Br4RaRb2 (No. 122) by r²SCAN+rVV10 shifted to the HSE06 gap => static index of refraction (electronic only) 1.75, high-frequency dielectric constant ε∞ 3.07, 589 nm refractive index 1.78, long-wavelength birefringence 0.005, Δn(589 nm) 0.006, Abbe no. 36
wittichenite BiCu3S3 by r²SCAN shifted to the HSE06 gap => static index of refraction (electronic only) 3.04, high-frequency dielectric constant ε∞ 9.24, 589 nm refractive index 3.68, long-wavelength birefringence 0.141, Δn(589 nm) 0.284, energy at which direct absorption first reaches 1 per micrometre 2.02 eV